DFT results

PBEsol predicts that tetragonal EuZnSbF (P4/nmm) (+2.25% shear deformation between [001] and [100]) has a magnetic moment of 1.73 μB/atom. r2SCAN+rVV10 gives monoclinic FeTaSe₃ (P2₁/m) a magnetic moment of 0.00 μB/atom. r²SCAN gives orthorhombic Ni₅Pt₆Ge (Immm) a magnetic moment of 0.49 μB/atom. r²SCAN predicts that orthorhombic Y-123 (Pmmm) has a magnetic moment of 0.00 μB/atom. r²SCAN predicts that orthorhombic gadolinium scandate (Pnma) ([100] axis strained uniaxially by +2%) has a magnetic moment of 1.40 μB/atom. rVV10+SOC gives tetragonal AmNTe (P4/nmm) a magnetic moment of 1.47 μB/atom. r²SCAN predicts that orthorhombic NbCo₂Ir (Ama2) has a magnetic moment of 0.00 μB/atom. r2SCANh predicts that orthorhombic TiPoO₄ (Pnna) has a magnetic moment of 0.00 μB/atom. HSE06+D3 predicts that tetragonal Be₂PoTe (P4̄m2) has a magnetic moment of 0.00 μB/atom. WC gives CsLiMnTe2 (I-4m2) (remark: not the ground state) a magnetic moment of 1.00 μB/atom. r2SCAN+rVV10 predicts that monoclinic Tl₂CrNp₂S₆ (C2/m) has a magnetic moment of 0.91 μB/atom. PBEsol gives hexagonal NbW₂C₃ (P6̄m2) a magnetic moment of 0.00 μB/atom. r²SCAN gives Co2GaSe4 (Fd-3m) a magnetic moment of 0.14 μB/atom. r2SCAN+rVV10 predicts that monoclinic LaGeP₂ (P2₁/m) has a magnetic moment of 0.00 μB/atom. r²SCAN predicts that orthorhombic Pb₂CoPaS₅ (Cmc2₁) has a magnetic moment of 0.00 μB/atom. r²SCAN predicts that double perovskite La₂FeCoO₆ (R3̄) has a magnetic moment of 0.50 μB/atom.